First-principles data

MgCdTe2 [I-42d], holes by HSE06 with spin–orbit coupling → (S²σ/τ)_max at T = 300 K 6.9 ×10¹⁰ W/(m K² s), (S²σ/τ)_max at T = 600 K 20 ×10¹⁰ W/(m K² s), (S²σ/τ)_max at T = 900 K 37 ×10¹⁰ W/(m K² s)
ZnBeS2 [Pmn21], holes by HSE06 with spin–orbit coupling → (S²σ/τ)_max at T = 300 K 9.2 ×10¹⁰ W/(m K² s), (S²σ/τ)_max at T = 600 K 19 ×10¹⁰ W/(m K² s), (S²σ/τ)_max at T = 900 K 42 ×10¹⁰ W/(m K² s)
SiS [Cmc21], holes by HSE06 with spin–orbit coupling → (S²σ/τ)_max at T = 300 K 5.9 ×10¹⁰ W/(m K² s), (S²σ/τ)_max at T = 600 K 15 ×10¹⁰ W/(m K² s), (S²σ/τ)_max at T = 900 K 25 ×10¹⁰ W/(m K² s)
BaAg2MgV2O8 [P-3], free holes by HSE06 with spin–orbit coupling → (S²σ/τ)_max at T = 300 K 31 ×10¹⁰ W/(m K² s), (S²σ/τ)_max at T = 600 K 36 ×10¹⁰ W/(m K² s), (S²σ/τ)_max at T = 900 K 35 ×10¹⁰ W/(m K² s)
Pb3Zr2TiO9 [Cm], free holes by r2SCAN with spin–orbit coupling → (S²σ/τ)_max at T = 300 K 11 ×10¹⁰ W/(m K² s), (S²σ/τ)_max at T = 600 K 27 ×10¹⁰ W/(m K² s), (S²σ/τ)_max at T = 900 K 40 ×10¹⁰ W/(m K² s)
AgBiCr4O14 [I4], free holes by r2SCAN with spin–orbit coupling (remark: The holes are so heavy that they may hop rather than move in bands, which the calculation assumes) → (S²σ/τ)_max at T = 300 K 0.96 ×10¹⁰ W/(m K² s), (S²σ/τ)_max at T = 600 K 0.66 ×10¹⁰ W/(m K² s), (S²σ/τ)_max at T = 900 K 0.64 ×10¹⁰ W/(m K² s)
La2ZnO4 [C2/m], electrons by HSE06 with spin–orbit coupling → (S²σ/τ)_max at T = 300 K 3.0 ×10¹⁰ W/(m K² s), (S²σ/τ)_max at T = 600 K 8.1 ×10¹⁰ W/(m K² s), (S²σ/τ)_max at T = 900 K 14 ×10¹⁰ W/(m K² s)
Ge4SiS6 [Cc], holes by r2SCAN with spin–orbit coupling → (S²σ/τ)_max at T = 300 K 7.0 ×10¹⁰ W/(m K² s), (S²σ/τ)_max at T = 600 K 11 ×10¹⁰ W/(m K² s), (S²σ/τ)_max at T = 900 K 14 ×10¹⁰ W/(m K² s)
Ca2WO5 [C2], free holes by HSE06 with spin–orbit coupling → (S²σ/τ)_max at T = 300 K 15 ×10¹⁰ W/(m K² s), (S²σ/τ)_max at T = 600 K 31 ×10¹⁰ W/(m K² s), (S²σ/τ)_max at T = 900 K 37 ×10¹⁰ W/(m K² s)
SrLaTa2O3N3 [P1], electrons as charge carriers by HSE06 with spin–orbit coupling → peak thermoelectric power factor per relaxation time at 300 K for a thermopower magnitude of 100 μV/K or more 5.2 ×10¹⁰ W/(m K² s), peak thermoelectric power factor per relaxation time at 600 K for a thermopower magnitude of 100 μV/K or more 20 ×10¹⁰ W/(m K² s)
Mg2ScSbO6 [R3], free holes by HSE06 with spin–orbit coupling → (S²σ/τ)_max at T = 300 K 25 ×10¹⁰ W/(m K² s), (S²σ/τ)_max at T = 600 K 32 ×10¹⁰ W/(m K² s), (S²σ/τ)_max at T = 900 K 31 ×10¹⁰ W/(m K² s)
AlPS4 [P-42c], free holes by r2SCAN with spin–orbit coupling → (S²σ/τ)_max at T = 300 K 7.4 ×10¹⁰ W/(m K² s), (S²σ/τ)_max at T = 600 K 14 ×10¹⁰ W/(m K² s), (S²σ/τ)_max at T = 900 K 16 ×10¹⁰ W/(m K² s)
Al2GeO4 [Ama2], electrons as charge carriers by r2SCAN with spin–orbit coupling → (S²σ/τ)_max at T = 300 K 13 ×10¹⁰ W/(m K² s), (S²σ/τ)_max at T = 600 K 29 ×10¹⁰ W/(m K² s), (S²σ/τ)_max at T = 900 K 40 ×10¹⁰ W/(m K² s)
SiTe2 [I-42d], free holes by HSE06 with spin–orbit coupling → peak thermoelectric power factor per relaxation time at 300 K for a thermopower magnitude of 100 μV/K or more 2.9 ×10¹⁰ W/(m K² s), peak thermoelectric power factor per relaxation time at 600 K for a thermopower magnitude of 100 μV/K or more 19 ×10¹⁰ W/(m K² s)
Sn2O3 [R-3], holes by r2SCAN with spin–orbit coupling → (S²σ/τ)_max at T = 300 K 3.5 ×10¹⁰ W/(m K² s), (S²σ/τ)_max at T = 600 K 14 ×10¹⁰ W/(m K² s), (S²σ/τ)_max at T = 900 K 29 ×10¹⁰ W/(m K² s)
Cs2B12H12 [Fm-3], free holes by r2SCAN with spin–orbit coupling (remark: The holes are so heavy that they may hop rather than move in bands, which the calculation assumes) → (S²σ/τ)_max at T = 300 K 5.0 ×10¹⁰ W/(m K² s), (S²σ/τ)_max at T = 600 K 8.4 ×10¹⁰ W/(m K² s), (S²σ/τ)_max at T = 900 K 9.8 ×10¹⁰ W/(m K² s)
Ag2CuPO4 [P1], free holes by HSE06 with spin–orbit coupling → (S²σ/τ)_max at T = 300 K 11 ×10¹⁰ W/(m K² s), (S²σ/τ)_max at T = 600 K 23 ×10¹⁰ W/(m K² s), (S²σ/τ)_max at T = 900 K 29 ×10¹⁰ W/(m K² s)
AgZnGaSe3 [Cm], electrons as charge carriers by r2SCAN with spin–orbit coupling (remark: The undoped crystal's own electrons and holes change the coefficient by 10 μV/K or more up to 10¹⁸ per cm³ at 900 K, and the second set's often at heavier doping and lower temperature too. Those values hang on the gap, and on giving electrons and holes the same relaxation time. r2SCAN usually makes a gap too narrow. HSE06 gives these bands a gap of 1.14 eV) → peak thermoelectric power factor per relaxation time at 900 K for a thermopower magnitude of 100 μV/K or more 6.4 ×10¹⁰ W/(m K² s)
Ag2HgSiSe4 [I-42m], electrons as charge carriers by r2SCAN with spin–orbit coupling (remark: The undoped crystal's own electrons and holes change the coefficient by 10 μV/K or more up to 10¹⁸ per cm³ at 600 K and up to 10¹⁹ at 900 K, and the second set's often at heavier doping and lower temperature too. Those values hang on the gap, and on giving electrons and holes the same relaxation time. r2SCAN usually makes a gap too narrow. HSE06 gives these bands a gap of 0.94 eV) → peak thermoelectric power factor per relaxation time at 600 K for a thermopower magnitude of 100 μV/K or more 3.1 ×10¹⁰ W/(m K² s), peak thermoelectric power factor per relaxation time at 900 K for a thermopower magnitude of 100 μV/K or more 10 ×10¹⁰ W/(m K² s)
CaAg2F8 [I422], electrons as charge carriers by HSE06 with spin–orbit coupling → (S²σ/τ)_max at T = 300 K 17 ×10¹⁰ W/(m K² s), (S²σ/τ)_max at T = 600 K 26 ×10¹⁰ W/(m K² s), (S²σ/τ)_max at T = 900 K 26 ×10¹⁰ W/(m K² s)
BiCu2AlSe4 [I-42m], holes by r2SCAN with spin–orbit coupling (remark: The undoped crystal's own electrons and holes change the coefficient by 10 μV/K or more up to 10¹⁹ per cm³ at 300 K, up to 10²⁰ at 600 K and up to 10²⁰ at 900 K, and the second set's often at heavier doping and lower temperature too. Those values hang on the gap, and on giving electrons and holes the same relaxation time. r2SCAN usually makes a gap too narrow. HSE06 gives these bands a gap of 0.38 eV) → (S²σ/τ)_max at T = 300 K 17 ×10¹⁰ W/(m K² s), (S²σ/τ)_max at T = 600 K 36 ×10¹⁰ W/(m K² s), (S²σ/τ)_max at T = 900 K 44 ×10¹⁰ W/(m K² s)
Tl2TiO3 [Pnma], free holes by r2SCAN with spin–orbit coupling → (S²σ/τ)_max at T = 300 K 19 ×10¹⁰ W/(m K² s), (S²σ/τ)_max at T = 600 K 28 ×10¹⁰ W/(m K² s), (S²σ/τ)_max at T = 900 K 29 ×10¹⁰ W/(m K² s)
alumotantite (AlTaO4), free holes by r2SCAN with spin–orbit coupling → (S²σ/τ)_max at T = 300 K 16 ×10¹⁰ W/(m K² s), (S²σ/τ)_max at T = 600 K 30 ×10¹⁰ W/(m K² s), (S²σ/τ)_max at T = 900 K 39 ×10¹⁰ W/(m K² s)
MgP2 [P4_32_12], electrons as charge carriers by r2SCAN with spin–orbit coupling → (S²σ/τ)_max at T = 300 K 5.6 ×10¹⁰ W/(m K² s), (S²σ/τ)_max at T = 600 K 14 ×10¹⁰ W/(m K² s), (S²σ/τ)_max at T = 900 K 24 ×10¹⁰ W/(m K² s)
LiSmCu2P2 [P-3m1], electrons as charge carriers by r2SCAN with spin–orbit coupling (remark: The undoped crystal's own electrons and holes change the coefficient by 10 μV/K or more up to 10²⁰ per cm³ at 300 K, up to 10²¹ at 600 K and up to 10²¹ at 900 K, and the second set's often at heavier doping and lower temperature too. Those values hang on the overlap, and on giving electrons and holes the same relaxation time. r2SCAN can close a real gap. In the DFT code and without spin-orbit coupling, HSE06 gives these bands no gap) → (S²σ/τ)_max at T = 300 K 0.96 ×10¹⁰ W/(m K² s), (S²σ/τ)_max at T = 600 K 3.9 ×10¹⁰ W/(m K² s), (S²σ/τ)_max at T = 900 K 8.2 ×10¹⁰ W/(m K² s)
Cu3SbS3 [P2_12_12_1], free holes by HSE06 with spin–orbit coupling → (S²σ/τ)_max at T = 300 K 10 ×10¹⁰ W/(m K² s), (S²σ/τ)_max at T = 600 K 21 ×10¹⁰ W/(m K² s), (S²σ/τ)_max at T = 900 K 27 ×10¹⁰ W/(m K² s)
NiAs-type MgTe [P6_3/mmc], free holes by r2SCAN with spin–orbit coupling (remark: The undoped crystal's own electrons and holes change the coefficient by 10 μV/K or more up to 10¹⁸ per cm³ at 900 K, and the second set's often at heavier doping and lower temperature too. Those values hang on the gap, and on giving electrons and holes the same relaxation time. r2SCAN usually makes a gap too narrow. HSE06 gives these bands a gap of 1.24 eV) → peak thermoelectric power factor per relaxation time at 300 K for a thermopower magnitude of 100 μV/K or more 6.0 ×10¹⁰ W/(m K² s)
HgGeS [Pmmn], electrons as charge carriers by r2SCAN with spin–orbit coupling (remark: The undoped crystal's own electrons and holes change the coefficient by 10 μV/K or more up to 10²⁰ per cm³ at 300 K, up to 10²⁰ at 600 K and up to 10²⁰ at 900 K, and the second set's often at heavier doping and lower temperature too. Those values hang on the overlap, and on giving electrons and holes the same relaxation time. r2SCAN can close a real gap. HSE06 gives these bands no gap) → (S²σ/τ)_max at T = 300 K 12 ×10¹⁰ W/(m K² s), (S²σ/τ)_max at T = 600 K 38 ×10¹⁰ W/(m K² s), (S²σ/τ)_max at T = 900 K 64 ×10¹⁰ W/(m K² s)
kesterite Ag2ZnGeSe4, free holes by HSE06 with spin–orbit coupling → peak thermoelectric power factor per relaxation time at 300 K for a thermopower magnitude of 100 μV/K or more 7.3 ×10¹⁰ W/(m K² s)
In2Te3 [Cc], free holes by HSE06 with spin–orbit coupling → peak thermoelectric power factor per relaxation time at 600 K for a thermopower magnitude of 100 μV/K or more 10 ×10¹⁰ W/(m K² s)
SrGa4O7 [Pmn2_1], electrons as charge carriers by HSE06 with spin–orbit coupling → (S²σ/τ)_max at T = 300 K 2.5 ×10¹⁰ W/(m K² s), (S²σ/τ)_max at T = 600 K 7.0 ×10¹⁰ W/(m K² s), (S²σ/τ)_max at T = 900 K 13 ×10¹⁰ W/(m K² s)
Ag2SnSe2S [Cmc2_1], free holes by r2SCAN with spin–orbit coupling (remark: The undoped crystal's own electrons and holes change the coefficient by 10 μV/K or more up to 10¹⁸ per cm³ at 300 K, up to 10¹⁹ at 600 K and up to 10²⁰ at 900 K, and the second set's often at heavier doping and lower temperature too. Those values, of which some even have their sign reversed, hang on the gap, and on giving electrons and holes the same relaxation time. r2SCAN usually makes a gap too narrow. HSE06 gives these bands a gap of 0.80 eV) → peak thermoelectric power factor per relaxation time at 300 K for a thermopower magnitude of 100 μV/K or more 9.5 ×10¹⁰ W/(m K² s)